First-principles data

Calculations on tetragonal Ca₄CdTe₅ in I4/mmm with r2SCAN+rVV10 yield a volume of the unit cell (Z = 2) of 623.0 Å³ and a volume per atom of 31.15 Å³.